Simulation summary

Ag4GeSe8TiZn2 in C2 | HSE06 | mixing enthalpy with respect to I-4 Ag2ZnGeSe4 and I-4 Ag2ZnTiSe4: -0.679 meV/atom